Q: What does PBEsol+DMFT give for Ti<sub>3</sub>TaZn<sub>2</sub>C<sub>2</sub> in P3m1?
A: The Sommerfeld coefficient γ is 12.704 mJ/(mol K²).

Q: What does r²SCAN+rVV10 give for CsRb<sub>2</sub>Au<sub>3</sub>Sb<sub>2</sub> in R-3m?
A: The 50 K vibrational entropy is 125.6 J/(mol K), the 100 K vibrational entropy is 235.2 J/(mol K), the 200 K vibrational entropy is 364.0 J/(mol K), the 298 K vibrational entropy is 441.6 J/(mol K), the 600 K vibrational entropy is 580.0 J/(mol K) and the 1000 K vibrational entropy is 681.6 J/(mol K).

Q: What does r²SCAN+U+rVV10 give for CrOCl in Pmmn?
A: The C<sub>V</sub> at 50 K is 8.4 J/(mol K), the C<sub>V</sub> at 100 K is 23.4 J/(mol K), the C<sub>V</sub> at 200 K is 47.1 J/(mol K), the C<sub>V</sub> at 298 K is 59.1 J/(mol K), the C<sub>V</sub> at 600 K is 70.2 J/(mol K) and the C<sub>V</sub> at 1000 K is 73.2 J/(mol K).

Task: estimate the a learned potential, harmonic, on a structure that the potential relaxed and DFT didn't result for Sr<sub>4</sub>Ga<sub>10</sub>Ge<sub>13</sub> in I-43m (element: Sr).
Answer: upper-to-lower edge frequency ratio of the lowest phonon band gap (machine-learning potential, 1 if no gap) 1, zero-point vibrational energy (ZPVE) from a machine-learning interatomic potential 26.8 meV atom⁻¹, vibrational entropy at 298 K by a learned potential 1037 J/(mol K), strontium phonon band centre from a machine-learned interatomic potential 64 cm⁻¹ and single-axis rms vibrational amplitude of strontium at 298 K with a machine learning interatomic potential 0.163 angstrom

Task: estimate the DFT-r2SCAN result for Bi-substituted Ni<sub>3</sub>In (3 of 6 In sites) (remark: it fails the test of stability).
Answer: volume change relative to the constituent elements -17.3 %, formation energy (E<sub>form</sub>) 0.0684 eV/atom and ΔE vs. competing phases 0.12 eV/atom

Task: estimate the DFT-r2SCAN result for HfTi6Bi in Amm2.
Answer: E above hull 69 meV atom⁻¹, atomization energy per atom 4.63 eV per atom, Fermi-level density of states 1.04 per eV per atom, unrenormalised electronic heat capacity coefficient 19.60 mJ/(mol K²), density 7.39 g/cm^3 and SOC-corrected formation energy -0.015 eV per atom

Task: estimate the DFT-r2SCAN result for La2Ru3RhGe4 in P-4m2.
Answer: E above hull 0.0 meV atom⁻¹, atomization energy per atom 5.58 eV per atom, Fermi-level density of states 0.41 per eV per atom, unrenormalised electronic heat capacity coefficient 9.6 mJ/(mol K²) and density 8.61 g/cm^3

Q: What does PBEsol+DMFT give for RuPt in P4/mmm?
A: The Sommerfeld coefficient γ is 7.636 mJ/(mol K²).